{"compound": "PuOs3B2", "space_group": "P6/mmm", "method": "r²SCAN", "bare conduction-electron plasma energy Ep [eV]": 3.42, "lowest of the three principal unscreened plasma energies [eV]": 3.05, "first (lowest) plasmon energy [eV]": 17.01, "Q_LSP (−ε′/ε″) at 633 nm": 0.14, "solar absorptance αs (opaque) [%]": 43, "T_vis of a 10 nm film [%]": 32}
{"compound": "La2ZrRh4Ge3", "space_group": "P-4m2", "method": "r²SCAN", "bare conduction-electron plasma energy Ep [eV]": 3.07, "lowest of the three principal unscreened plasma energies [eV]": 2.32, "first (lowest) plasmon energy [eV]": 14.69, "solar absorptance αs (opaque) [%]": 49, "T_vis of a 10 nm film [%]": 26, "width of the energy range where the principal components of Re ε differ in sign [eV]": 0.00}
{"compound": "La8RuGa2", "space_group": "C2/m", "method": "r²SCAN", "bare conduction-electron plasma energy Ep [eV]": 2.36, "lowest of the three principal unscreened plasma energies [eV]": 2.18, "first (lowest) plasmon energy [eV]": 10.97, "Q_LSP (−ε′/ε″) at 633 nm": 0.15, "solar absorptance αs (opaque) [%]": 37, "T_vis of a 10 nm film [%]": 17}
{"compound": "CaMgPd2Ga2", "space_group": "P-3m1", "method": "r²SCAN", "bare conduction-electron plasma energy Ep [eV]": 6.03, "lowest of the three principal unscreened plasma energies [eV]": 4.13, "first (lowest) plasmon energy [eV]": 2.81, "width of the transparent window on the high-energy side of the plasmon [eV]": 0.00, "Q_LSP (−ε′/ε″) at 633 nm": 0.96, "solar absorptance αs (opaque) [%]": 29}
{"compound": "Zr2VAg", "space_group": "P4/mmm", "method": "r²SCAN", "bare conduction-electron plasma energy Ep [eV]": 3.23, "lowest of the three principal unscreened plasma energies [eV]": 2.48, "first (lowest) plasmon energy [eV]": 13.10, "Q_LSP (−ε′/ε″) at 633 nm": 0.03, "solar absorptance αs (opaque) [%]": 44, "T_vis of a 10 nm film [%]": 24}
{"compound": "Ca2Zn6Ge3", "space_group": "P-62m", "method": "r²SCAN", "bare conduction-electron plasma energy Ep [eV]": 3.09, "lowest of the three principal unscreened plasma energies [eV]": 2.19, "first (lowest) plasmon energy [eV]": 13.53, "threshold photon energy ħω_ib for interband absorption [eV]": 0.37, "solar absorptance αs (opaque) [%]": 49, "T_vis of a 10 nm film [%]": 17}
{"compound": "BaRh5Si3", "space_group": "Cmcm", "method": "r²SCAN", "bare conduction-electron plasma energy Ep [eV]": 2.74, "lowest of the three principal unscreened plasma energies [eV]": 2.24, "first (lowest) plasmon energy [eV]": 14.41, "Q_LSP (−ε′/ε″) at 633 nm": 0.08, "solar absorptance αs (opaque) [%]": 40, "T_vis of a 10 nm film [%]": 25}
{"compound": "ZrPtZnIn", "space_group": "F-43m", "method": "r²SCAN", "bare conduction-electron plasma energy Ep [eV]": 4.97, "first (lowest) plasmon energy [eV]": 13.66, "threshold photon energy ħω_ib for interband absorption [eV]": 0.34, "solar absorptance αs (opaque) [%]": 48, "T_vis of a 10 nm film [%]": 25, "average interband dielectric loss factor ε″ over the 800–2500 nm band": 11}
{"compound": "BaPd8As4", "space_group": "I4/m", "method": "r²SCAN", "bare conduction-electron plasma energy Ep [eV]": 3.32, "first (lowest) plasmon energy [eV]": 20.78, "Q_LSP (−ε′/ε″) at 633 nm": 0.46, "solar absorptance αs (opaque) [%]": 41, "T_vis of a 10 nm film [%]": 36, "width of the energy range where the principal components of Re ε differ in sign [eV]": 0.00}
{"compound": "Co2GeP", "space_group": "P2_1/c", "method": "r²SCAN", "bare conduction-electron plasma energy Ep [eV]": 1.83, "lowest of the three principal unscreened plasma energies [eV]": 1.33, "first (lowest) plasmon energy [eV]": 21.35, "solar absorptance αs (opaque) [%]": 49, "T_vis of a 10 nm film [%]": 25, "width of the energy range where the principal components of Re ε differ in sign [eV]": 0.00}
{"compound": "YIrB4", "space_group": "I4/mmm", "method": "r²SCAN", "bare conduction-electron plasma energy Ep [eV]": 2.33, "lowest of the three principal unscreened plasma energies [eV]": 2.18, "first (lowest) plasmon energy [eV]": 20.83, "solar absorptance αs (opaque) [%]": 57, "T_vis of a 10 nm film [%]": 27, "width of the energy range where the principal components of Re ε differ in sign [eV]": 0.00}
{"compound": "Cu6AgAu5", "space_group": "Cmmm", "method": "r²SCAN", "bare conduction-electron plasma energy Ep [eV]": 8.05, "lowest of the three principal unscreened plasma energies [eV]": 7.98, "Q_LSP (−ε′/ε″) at 633 nm": 1.5, "solar absorptance αs (opaque) [%]": 20, "T_vis of a 10 nm film [%]": 43, "width of the energy range where the principal components of Re ε differ in sign [eV]": 0.00}
{"compound": "BaSrPd4Sn2", "space_group": "P-6m2", "method": "r²SCAN", "bare conduction-electron plasma energy Ep [eV]": 5.64, "lowest of the three principal unscreened plasma energies [eV]": 1.50, "first (lowest) plasmon energy [eV]": 9.81, "Q_LSP (−ε′/ε″) at 633 nm": 0.44, "solar absorptance αs (opaque) [%]": 39, "T_vis of a 10 nm film [%]": 51}
{"compound": "Y2IrB6", "space_group": "Pbam", "method": "r²SCAN", "bare conduction-electron plasma energy Ep [eV]": 2.51, "lowest of the three principal unscreened plasma energies [eV]": 1.97, "first (lowest) plasmon energy [eV]": 19.95, "solar absorptance αs (opaque) [%]": 55, "T_vis of a 10 nm film [%]": 30, "width of the energy range where the principal components of Re ε differ in sign [eV]": 0.00}
{"compound": "HfPdAgAl", "space_group": "F-43m", "method": "r²SCAN", "bare conduction-electron plasma energy Ep [eV]": 4.28, "first (lowest) plasmon energy [eV]": 13.51, "threshold photon energy ħω_ib for interband absorption [eV]": 0.35, "Q_LSP (−ε′/ε″) at 633 nm": 0.27, "solar absorptance αs (opaque) [%]": 48, "T_vis of a 10 nm film [%]": 40}
{"compound": "PrNiSb2", "space_group": "P4/nmm", "method": "r²SCAN", "bare conduction-electron plasma energy Ep [eV]": 3.80, "lowest of the three principal unscreened plasma energies [eV]": 2.14, "first (lowest) plasmon energy [eV]": 15.45, "Q_LSP (−ε′/ε″) at 633 nm": 0.04, "solar absorptance αs (opaque) [%]": 42, "T_vis of a 10 nm film [%]": 34}